Simulation summary

SnReS4 (P-6m2, #187)
functional: LDA
cell volume: 113.2 Å³
number of formula units Z: 1

Pu2SOF2 (P-4m2, #115)
functional: SevenNet-l3i5 (machine-learned potential)
conventional cell volume (Z = 1): 103.7 Å³

Ti (Fm-3m, #225)
functional: PBEsol
unit cell volume (4 atoms): 66.47 Å³

Ta3Ni2Ga (Fd-3m)
functional: r2SCAN
unit cell volume (Z = 16): 1415 Å³

LaP (Pm-3m, #221)
functional: N12
unit cell volume (Z = 1): 45.09 Å³
volume per atom: 22.54 Å³

Ti3NiPd3As4 (Pm, #6)
functional: r2SCAN
volume of the conventional unit cell: 178.1 Å³
number of atoms in the cell: 11

LaLuAl2O6 (R32, #155)
functional: PBEsol
volume of the conventional unit cell (hexagonal axes, 30 atoms): 311.6 Å³

Mg4AgAu3 (Im-3m, #229)
functional: PET-OMAD-S (machine-learned potential)
volume of the conventional unit cell: 276.9 Å³
number of formula units Z: 2

MgCuZn11 (C2/m, #12)
functional: r2SCAN
unit cell volume: 381.7 Å³
number of formula units Z: 2

Hf4AuZn (Cmmm, #65)
functional: r2SCAN
conventional cell volume (12 atoms): 239.5 Å³
volume per atom: 19.96 Å³

Sn2GeSi (P3m1, #156)
functional: SevenNet-0 (machine-learned potential)
conventional cell volume: 115.1 Å³
number of formula units Z: 1

ordered Cd0.4Zn0.6Te (I-4m2, #119)
functional: r²SCAN+D3(BJ)
volume of the conventional unit cell (20 atoms): 611.1 Å³

CdSnGe2O6 (C2/c, #15)
functional: PBEsol
unit-cell volume (Z = 4): 560.5 Å³

TlGa3Al2As6 (P3m1, #156)
functional: HISS
volume of the conventional unit cell (Z = 1): 283.1 Å³

Zr2InN (P63/mmc, #194)
functional: PBEsol
volume of the unit cell (8 atoms): 135.7 Å³

In4PAs3 (I-42m, #121)
functional: PBE
conventional cell volume: 460.9 Å³
number of formula units Z: 2